Simulation summary

crystal, symmetry, method, remark, result
CsVOBr2Cl2, C2, hybrid DFT (HSE06), -, unit cell volume 461.3 Å³; number of atoms in the cell 14; volume per atom 32.95 Å³
C2GeSi5, Cm, PET-MAD-S 1.6 (machine-learned potential), -, unit cell volume (16 atoms) 242.3 Å³
L10 TiIr, -, SevenNet-l3i5 (machine-learned potential), -, unit cell volume (2 atoms) 30.30 Å³; volume per atom 15.15 Å³
Ta6GaGe, Pm-3, DFT (PBE), -, unit cell volume 139.5 Å³; number of atoms in the cell 8
BiSb3SeTe5, Imm2, PET-OMAD-S (machine-learned potential), -, unit cell volume 602.6 Å³; number of formula units Z 2
Mg3N2, P63/mmc, PBEsol+D3(BJ), -, unit cell volume (10 atoms) 122.2 Å³
GaSb, -, DFT (PBEsol), -, unit cell volume (8 atoms) 228.2 Å³
Ba3Zn2P4, C2/m, DFT (PBEsol), -, unit cell volume 446.5 Å³; number of formula units Z 2
Sc3LiIn3Si2, P-62m, r2SCAN+D3(BJ)-ATM+SOC, -, unit cell volume (Z = 1) 171.5 Å³
Fe3PtCo, P4mm, DFT (PBE), -, unit cell volume 126.8 Å³; number of atoms in the cell 10
NbWO5, Amm2, WC, -, unit cell volume 189.8 Å³; number of atoms in the cell 14
Cs2CdSn3Se8, P212121, hybrid DFT (HSE06), -, unit cell volume 2082 Å³; number of atoms in the cell 56
Sn4Si3GeO16, Immm, MACE-MPA-0 (machine-learned potential), -, unit cell volume 500.6 Å³; number of atoms in the cell 48; volume per atom 10.43 Å³
HfTa2O6, I4/mmm, DFT (LDA), -, unit cell volume (Z = 2) 180.9 Å³
Ge2SnTeS3, Cm, DFT (r2SCAN), doubtful: it relaxed to a cell whose proportions differ from the given one's by over 8%, unit cell volume 354.8 Å³; number of atoms in the cell 14
YZr2N, Cmmm, DFT (r2SCAN), -, unit cell volume 159.2 Å³; number of formula units Z 2
Y9Cu, P4/mmm, DFT (r2SCAN), -, unit cell volume 618.2 Å³; number of formula units Z 2; volume per atom 30.91 Å³
BaLuAgTe3, Cmcm, DFT (r2SCAN), -, unit cell volume (Z = 4) 769.2 Å³
CuHgAl4, P4/mmm, hybrid DFT (HSE06), -, unit cell volume 107.8 Å³; number of formula units Z 1
SiGe3O8, Immm, DFT (LDA), -, unit cell volume 211.6 Å³; number of atoms in the cell 24
PtB, P63/mmc, DFT (PBEsol), -, unit cell volume (Z = 2) 43.36 Å³
KAlHf2O6, Amm2, DFT (r2SCAN), -, unit cell volume 349.3 Å³; number of formula units Z 2; volume per atom 17.46 Å³
Zr2N2O, I4/mmm, DFT (PBEsol), -, unit cell volume 175.2 Å³; number of formula units Z 2
Hf4Zr2C5N, Cm, PET-OMat-S (machine-learned potential), -, unit cell volume (Z = 2) 301.7 Å³
Pb2ZnS2Se, Cmc21, MACE-MPA-0 (machine-learned potential), -, unit cell volume (Z = 4) 716.8 Å³
In4PAs3, Amm2, GFN1-xTB (tight binding), -, unit cell volume 442.5 Å³; number of atoms in the cell 16
SrTaSbO6, F-43m, MACE-MPA-0+D3(BJ) (machine-learned potential), -, unit cell volume (Z = 4) 496.5 Å³
K3CoF6, Fm-3m, SevenNet-0 (machine-learned potential), -, unit cell volume 671.8 Å³; number of atoms in the cell 40
LiAuTe, P63mc, DFT (PBEsol), -, unit cell volume 130.0 Å³; number of atoms in the cell 6; volume per atom 21.66 Å³
TaNi2TeSe, Pnma, r2SCAN+rVV10, -, unit cell volume (20 atoms) 369.4 Å³
CH7N3O3, P21/c, r2SCAN+D3(BJ), -, unit cell volume (56 atoms) 454.4 Å³
Hf2Ti2SnS10, C2/m, PET-MAD-S 1.6+D3(BJ) (machine-learned potential), -, unit cell volume 636.1 Å³; number of formula units Z 2